Computed values

PbSi2Ge3 (space group I-4m2, No. 119) by DFT (PBEsol) => cell volume V (Z = 2) 292.0 Å³
Ga3In2As4Sb (space group Cm, No. 8) by SevenNet-0 (machine-learned potential) => cell volume V 544.5 Å³, number of atoms in the cell 20
CuAl2Se4 (space group I-42m) by PET-OMAD-S (machine-learned potential) => cell volume V (14 atoms) 315.0 Å³
CdHg2ZnTe4 (space group Amm2) by DFT (PBEsol) => cell volume V (16 atoms) 523.0 Å³